DFT results

W$_{2}$SiGe (Pmmm); PBEsol; unit cell volume 59.22 Å³; number of atoms in the cell 4; volume per atom 14.81 Å³
WTaS3Te (P3m1); PBE+D3(BJ); volume of the conventional unit cell 114.8 Å³; number of atoms in the cell 6
InIrCa$_{2}$O$_{6}$ (C2/m); MACE-MPA-0 (machine-learned potential); unit cell volume (20 atoms) 256.5 Å³; volume per atom 12.83 Å³
delafossite CoPdO$_{2}$; PBEsol; cell volume V (hexagonal axes) 120.9 Å³; number of atoms in the cell 12; volume per atom 10.07 Å³
CuNa$_{2}$P$_{2}$O$_{7}$ (C2/c); r2SCAN+U; cell volume V 609.6 Å³; number of atoms in the cell 48
NaCaBN2 (I-4m2); PET-OMAD-S (machine-learned potential); cell volume (10 atoms) 175.0 Å³
Ta$_{8}$Si$_{3}$C (P$\bar{3}$m1); SevenNet-l3i5 (machine-learned potential); volume of the unit cell (Z = 1) 202.8 Å³; volume per atom 16.90 Å³
PbAl$_{3}$La$_{2}$ (Pmm2); PET-OMat-S (machine-learned potential); volume of the unit cell 160.0 Å³; number of formula units Z 1
Ag4TeSe3S4 (P1); r2SCAN; cell volume V 290.9 Å³; number of atoms in the cell 12; volume per atom 24.24 Å³
IrPuRbO$_{6}$ (C2/m); r2SCAN+U; volume of the unit cell (Z = 4) 600.5 Å³
PbGeF$_{8}$ (C2/m); r2SCAN; unit cell volume 276.2 Å³; number of atoms in the cell 20; volume per atom 13.81 Å³
ZrHfC$_{2}$ (P4/mmm); rev-vdW-DF2; unit cell volume 50.98 Å³; number of atoms in the cell 4; volume per atom 12.74 Å³
Cd$_{4}$Se$_{3}$S (Amm2); Stillinger-Weber (force field); unit cell volume 469.3 Å³; number of formula units Z 2; volume per atom 29.33 Å³
WTaC$_{2}$ (P$\bar{3}$m1); SevenNet-l3i5 (machine-learned potential); unit cell volume (Z = 1) 45.51 Å³
sodium lutetium tetrafluoride (NaLuF$_{4}$) (P4/mmm); r2SCAN; volume of the unit cell (6 atoms) 75.78 Å³
EuF3 (Pnma); vdW-DF3-opt2; cell volume (16 atoms) 204.5 Å³
CrW$_{6}$Mo$_{2}$ (Immm); PET-OMat-S (machine-learned potential); volume of the conventional unit cell (Z = 2) 281.1 Å³
CuAg$_{7}$I$_{5}$Br$_{3}$ (R3m); r2SCAN+rVV10; unit cell volume (hexagonal axes) 1519 Å³; number of atoms in the cell 48
SrMo$_{2}$O$_{11}$Se$_{2}$ (P$\bar{1}$); HSE06; cell volume V 512.6 Å³; number of atoms in the cell 32
PtNi$_{2}$IrSc$_{2}$ (C2/c); r2SCAN; cell volume (24 atoms) 363.3 Å³; volume per atom 15.14 Å³
InAlSe3 (R3c); PBE; unit cell volume (hexagonal axes) 706.6 Å³; number of atoms in the cell 30
GeSc2Se2Te2 (I-4m2); PBE; cell volume V 368.8 Å³; number of formula units Z 2
BaCaO2 (P63/mmc); r2SCAN; unit-cell volume 135.4 Å³; number of formula units Z 2
AgGaSe2 (P-4m2); SevenNet-0 (machine-learned potential); conventional cell volume 103.0 Å³; number of atoms in the cell 4